First-principles data

Q: What does r²SCAN give for TiFeOsSi (space group P4/nmm)?
A: The formation energy is -0.6 eV per atom.

Q: What does GGA-PBEsol give for PtRhCu6 (space group P-6m2)?
A: The formation energy is 0.0 eV per atom.

Task: estimate the GGA-PBE result for LaRhGa$_{3}$ (space group I4mm).
Answer: formation energy -0.7 eV per atom

Q: What does r²SCAN give for Ni$_{4}$Be$_{3}$Si$_{3}$ (space group P3m1)?
A: The formation energy is -0.4 eV per atom.

Task: estimate the r²SCAN result for Sr$_{2}$AcOsO$_{6}$ (space group P2$_{1}$/c).
Answer: formation energy -2.6 eV per atom

Q: What does r²SCAN give for CeNiC2 (space group Cc)?
A: The formation energy is -0.3 eV per atom.

Task: estimate the r2SCAN+rVV10 result for Ta3O7F (space group P2/m).
Answer: formation energy -3.2 eV per atom

Task: estimate the GGA-PBEsol result for WSiC$_{2}$ (space group P$\bar{4}$m2).
Answer: formation energy 0.3 eV per atom